DFT results

| Compound | Space group | experiment | Method | Compression modulus [GPa] |
|---|---|---|---|---|
| CaPt3P | P4mm | - | PET-MAD-S 1.6 (machine-learned potential) | 146 |
| germanium(IV) sulfide | P4_2/nmc | GeS2 (amorphous): bulk modulus 13.5 GPa | DFT (r2SCAN) | 26 |
| Ba2UO10P2 | P-1 | - | DFT (r2SCAN) | 47 |
| lead bismuth telluride (PbBiTe4) | P-3m1 | - | r2SCAN+rVV10 | 33 |
| rubidium perchlorate | Pnma | bulk modulus 17.1 GPa | DFT (r2SCAN) | 18 |
| barium strontium titanium oxide (BaSrTiO4) | I4mm | - | DFT (r2SCAN) | 121 |
| hafnium zirconium carbide (Hf4ZrC5) | I4/m | - | DFT (r2SCAN) | 243 |
| C10H15N3O8 | P1 | - | r2SCAN+rVV10 | 25 |
| anti-Ruddlesden-Popper Ca4Sb2O | - | - | r2SCAN+rVV10 | 55 |
| AlGa2Ir2NiTi3 | Amm2 | - | DFT (r2SCAN) | 187 |
| ZrAlCN | R3m | - | DFT-PBEsol | 225 |
| SrGeSe2 | P2_1/c | - | r2SCAN+rVV10 | 30 |